Simulation summary

## orthorhombic WF6
r2SCAN+rVV10, harmonic results
minimum frequency of primitive-cell-doubling phonon modes (r2SCAN+vdW, imaginary shown as negative): 21.4 cm^-1
highest zone-centre mode frequency from r²SCAN, neglecting LO–TO splitting: 765 cm^-1
min ω_opt(Γ) (r2SCAN, < 0 if imaginary): 34 cm^-1
⟨ω_ph⟩ (r2SCAN): 321 cm^-1
ZPVE (r²SCAN): 59.7 meV atom⁻¹
upper-to-lower edge frequency ratio of the lowest phonon band gap from dispersion-corrected r2SCAN (1 if no gap): 1.31